r2SCAN+rVV10 run on B1 N1 (P-6m2), two-dimensional crystal, 1 layer finished: cleaving energy = 0.35 J/m^2
WC run on Br1 K1 O3 (R3m), +1.2% biaxial strain in the (0001) plane finished: effective mass of electrons = 0.68 m₀
PET-MAD-S 1.6 (machine-learned potential) run on AlB2-type ScB2 (P6/mmm) finished: lowest zone-centre optic mode frequency (negative when imaginary) = 423.1 cm^-1
r2SCAN+rVV10 run on Fe1 Ni2 Se4 (C2/m) finished: max. atomic moment = 3.26 μB, Js = 0.16 T, abs(P(EF)) = 57 %, min(E_non-FM) − EFM = 24 meV per magnetic atom